- Tl₄OF₂ in C2/m: r2SCAN+rVV10 density 9.62 g/cm³, energy above competing phases 49 meV/atom, cohesive energy 3.33 eV/atom
- Ni(NH₃)₂Br₂ in Imm2: r2SCAN+rVV10 density 3.42 g/cm³, energy above competing phases 18 meV/atom, cohesive energy 3.40 eV/atom
- Sr3CaSiI4 in C2/m: r2SCAN+rVV10 density 3.92 g/cm³, energy above competing phases 35 meV/atom, cohesive energy 3.54 eV/atom
- RbTaO₂(OH)₂ in P31m: GGA-PBEsol density 5.78 g/cm³